Calculated properties

| Crystal | Space group | Method | ΔE_f [eV per atom] |
|---|---|---|---|
| tetragonal TaAgNi₂ | I4/mmm | HSE06 hybrid DFT | 0.08 |